{"compound": "α-Ga2O3", "space_group": "R-3c", "method": "r²SCAN", "unit cell volume (hexagonal axes, Z = 6) [Å³]": 291.5, "volume per atom [Å³]": 9.716}
{"compound": "Sc2NbO5", "space_group": "P2_1/c", "method": "r²SCAN", "unit cell volume [Å³]": 417.6, "number of formula units Z": 4, "volume per atom [Å³]": 13.05}
{"compound": "MgZn2NF3", "space_group": "P4/mmm", "method": "r²SCAN", "unit cell volume [Å³]": 76.23, "number of formula units Z": 1}
{"compound": "Ta3GeO8", "space_group": "I-42m", "method": "MACE-MPA-0 (machine-learned potential)", "unit cell volume [Å³]": 279.1, "number of atoms in the cell": 24}
{"compound": "YScPd2Ga2", "space_group": "P-3m1", "method": "PBEsol", "unit cell volume (Z = 1) [Å³]": 108.6, "volume per atom [Å³]": 18.11}
{"compound": "YScNi2Al4", "space_group": "Amm2", "method": "MACE-MPA-0 (machine-learned potential)", "unit cell volume (Z = 2) [Å³]": 268.2}
{"compound": "La4Ru3Cu", "space_group": "Pmm2", "method": "PBEsol", "unit cell volume [Å³]": 181.7, "number of atoms in the cell": 8}
{"compound": "Y2HgS4", "space_group": "Fd-3m", "method": "r²SCAN", "unit cell volume (56 atoms) [Å³]": 1432}
{"compound": "HfSeTe", "space_group": "P-6m2", "method": "PBE+D3(BJ)", "unit cell volume [Å³]": 158.4, "number of atoms in the cell": 6}
{"compound": "Zn3Sn2Se2Te3", "space_group": "C2/m", "method": "PET-OMat-S (machine-learned potential)", "unit cell volume (20 atoms) [Å³]": 526.6}
{"compound": "TaGa2F8", "space_group": "C2/m", "method": "rVV10", "remark": "doubtful: two programs disagree under rVV10", "unit cell volume [Å³]": 327.0, "number of atoms in the cell": 22}
{"compound": "Ti6Ga2C", "space_group": "P4/mmm", "method": "PET-MAD-S 1.6 (machine-learned potential)", "unit cell volume (Z = 1) [Å³]": 135.7}
{"compound": "MoNiAl2", "space_group": "P4mm", "method": "PET-OMat-S (machine-learned potential)", "unit cell volume (Z = 1) [Å³]": 56.74, "volume per atom [Å³]": 14.19}
{"compound": "Y3RuAs2", "space_group": "P-3m1", "method": "r²SCAN", "unit cell volume (Z = 1) [Å³]": 145.3, "volume per atom [Å³]": 24.21}
{"compound": "Nd2MgGe2", "space_group": "P4/mbm", "method": "r²SCAN", "unit cell volume [Å³]": 244.9, "number of formula units Z": 2}
{"compound": "LaY2LuO6", "space_group": "Cm", "method": "MACE-MPA-0 (machine-learned potential)", "unit cell volume [Å³]": 292.2, "number of formula units Z": 2}
{"compound": "half-Heusler LiZnSb", "method": "r²SCAN+rVV10", "unit cell volume (Z = 4) [Å³]": 240.8}
{"compound": "BaPbBr4", "space_group": "P321", "method": "r²SCAN+rVV10", "unit cell volume [Å³]": 561.8, "number of atoms in the cell": 18, "volume per atom [Å³]": 31.21}
{"compound": "TiGeO4", "space_group": "Cmmm", "method": "MACE-MPA-0 (machine-learned potential)", "unit cell volume (12 atoms) [Å³]": 122.5}
{"compound": "Si3GeO8", "space_group": "C2/m", "method": "PBEsol", "unit cell volume [Å³]": 196.5, "number of atoms in the cell": 24}
{"compound": "Ir3AgCu4", "space_group": "Cm", "method": "r²SCAN", "unit cell volume [Å³]": 215.3, "number of atoms in the cell": 16}
{"compound": "NbGe", "space_group": "Fm-3m", "method": "PBEsol", "unit cell volume [Å³]": 140.4, "number of atoms in the cell": 8}
{"compound": "D022 HfAl3", "method": "HISS", "unit cell volume [Å³]": 136.3, "number of formula units Z": 2}
{"compound": "Hg4ZnTe5", "space_group": "R3m", "method": "HSE06+D3", "unit cell volume (hexagonal axes) [Å³]": 967.5, "number of formula units Z": 3}